Calculated properties

* Bi<sub>2</sub>SiO<sub>5</sub> in Cmc2<sub>1</sub>, No. 36: MACE-MPA-0 (machine-learned potential) cell volume V 466.0 Å³, number of formula units Z 4
* Hf<sub>3</sub>GeO<sub>8</sub> in Pmmm, No. 47: r²SCAN+rVV10 cell volume V 141.0 Å³, number of atoms in the cell 12
* Hg<sub>2</sub>GeTe<sub>4</sub> in I-4, No. 82: optB88-vdW cell volume V 484.3 Å³, number of formula units Z 2, volume per atom 34.59 Å³
* MgInGaTe4 in I-4: r2SCAN meta-GGA cell volume V (Z = 2) 478.2 Å³, volume per atom 34.16 Å³
* diamond cubic Sn: SevenNet-l3i5 (machine-learned potential) cell volume V (8 atoms) 294.6 Å³
* Ag<sub>8</sub>CuMg<sub>15</sub>Ga<sub>7</sub>TiS<sub>32</sub> in P1, No. 1: r²SCANh cell volume V (64 atoms) 1409 Å³
* InAl5N6 in Cm: DFT (PBEsol) cell volume V (24 atoms) 269.1 Å³, volume per atom 11.21 Å³
* NbIrRhPt in Pmmm: HSE06 hybrid DFT cell volume V 58.88 Å³, number of formula units Z 1